Simulation summary

We ran r²SCAN on InGa₄ [I4/mmm, no. 139] and found that its indium 5s density of states at the Fermi energy per eV per indium atom is 0.19, its indium 5p density of states at the Fermi energy per eV per indium atom is 0.23, its gallium 4s density of states at the Fermi energy per eV per gallium atom is 0.075 and its gallium 4p density of states at the Fermi energy per eV per gallium atom is 0.24.
When ZnNiTiO4 [Imma] is calculated with r2SCAN+U, the enthalpy of formation is -2.27 eV atom⁻¹.